Crystal, Symmetry, Functional, Remark, Result
monoclinic AlB₅N₅P, Cm, PET-OMat-S+D3(BJ) (machine-learned potential), -, unit cell volume (24 atoms) 289.7 Å³
AgMg2GaS4, I-42m, hybrid DFT (HSE06), -, volume of the conventional unit cell (Z = 2) 355.7 Å³
AgZr2Sn, I4/mmm, MACE-MPA-0 (machine-learned potential), -, unit-cell volume 168.1 Å³; number of formula units Z 2
Co2Cu, P4/mmm, PET-OMat-S (machine-learned potential), -, volume of the conventional unit cell (3 atoms) 40.96 Å³
rhombohedral cesium lithium aluminum fluoride (Cs₂LiAlF₆), R3̄m, DFT (r2SCAN), -, "volume of the unit cell (hexagonal axes, Z = 6) 939.0 Å³; volume per atom 15.65 Å³"
Nb3SiTe6, Pnma, r2SCAN+rVV10, -, conventional cell volume (Z = 4) 1046 Å³
cubic thallium bismuth fluoride (TlBi₃F₁₀), Fm3̄m, DFT (r2SCAN), -, unit cell volume 1744 Å³; number of formula units Z 8
monoclinic cadmium mercury zinc selenide (Cd₂HgZnSe₄), Cm, WC, -, unit cell volume 439.7 Å³; number of formula units Z 2; volume per atom 27.48 Å³
La3TiBi5, P63/mcm, r2SCAN+rVV10, -, cell volume V 531.4 Å³; number of atoms in the cell 18
monoclinic Mg₁₀TlPb intermetallic, C2, DFT (PBE), -, unit cell volume (Z = 2) 568.2 Å³; volume per atom 23.68 Å³
monoclinic CdMgZn₂S₂Se₂, P2, PET-OMat-S (machine-learned potential), -, unit cell volume 192.6 Å³; number of formula units Z 1; volume per atom 24.07 Å³
Co2Ni2BeB4, Immm, DFT (r2SCAN), -, unit cell volume 146.3 Å³; number of atoms in the cell 18
zinc-blende SnGe, -, PET-OMat-S (machine-learned potential), -, unit cell volume 240.0 Å³; number of atoms in the cell 8
Ti2TaC3, P-3m1, PET-OMat-S (machine-learned potential), -, conventional cell volume (Z = 1) 63.40 Å³
orthorhombic iron zirconium sulfide (Fe₂ZrS₇), Pmn2₁, r2SCAN+rVV10, -, conventional cell volume (20 atoms) 339.0 Å³; volume per atom 16.95 Å³
monoclinic Y₂Lu₂O₃S₃, Pm, MACE-MPA-0 (machine-learned potential), -, conventional cell volume (Z = 1) 190.1 Å³
tetragonal BiGaO₂S, P4mm, DFT (LDA), -, unit cell volume (5 atoms) 79.41 Å³; volume per atom 15.88 Å³
LuCrSe3, Pnma, r2SCAN+rVV10, -, volume of the conventional unit cell (Z = 4) 417.6 Å³; volume per atom 20.88 Å³
trigonal AgTlGeF₆, P312, AM05, -, volume of the conventional unit cell 166.2 Å³; number of atoms in the cell 9; volume per atom 18.47 Å³
orthorhombic Sm₂FeSbO₇, Imma, r2SCAN+U, -, unit-cell volume 558.4 Å³; number of formula units Z 4; volume per atom 12.69 Å³
monoclinic TaV₅ intermetallic, C2/m, DFT (r2SCAN), -, unit cell volume (12 atoms) 169.3 Å³
CsZrRh5As2, P4/mmm, DFT (PBE), -, unit cell volume (9 atoms) 184.8 Å³
tetragonal lutetium manganese silicide (LuMn₂Si₂), I4/mmm, DFT (r2SCAN), -, cell volume 152.4 Å³; number of formula units Z 2
triclinic C₇H₅ClN₂O₂, P1̄, r2SCAN+rVV10, -, unit cell volume 377.1 Å³; number of atoms in the cell 34
CsNaF2, P4/mmm, DFT (PBEsol), -, unit-cell volume 86.65 Å³; number of formula units Z 1
trigonal GaAl₃SbAs₃, P3m1, DFT (r2SCAN), -, conventional cell volume (8 atoms) 195.5 Å³; volume per atom 24.43 Å³
tetragonal Pb₄CdS₃Se₂, I4mm, PET-MAD-S 1.6 (machine-learned potential), -, unit cell volume 534.0 Å³; number of atoms in the cell 20
tetragonal CoPt₄Fe₃ intermetallic, I4/mmm, EAM (force field), not the ground state, conventional cell volume 205.5 Å³; number of atoms in the cell 16; volume per atom 12.84 Å³
orthorhombic Mg₂CdPd₃Zn₂ intermetallic, Immm, vdW-DF3-opt1, -, volume of the unit cell (Z = 2) 246.8 Å³
monoclinic Ca₃PtCu intermetallic, P2₁/m, DFT (PBEsol), -, cell volume V (Z = 2) 244.5 Å³
trigonal calcium metaniobate, P3̄1m, DFT (r2SCAN), -, unit cell volume (Z = 1) 119.7 Å³; volume per atom 13.30 Å³
trigonal MnCoNi intermetallic, P3m1, MEAM (force field), -, unit cell volume (3 atoms) 34.16 Å³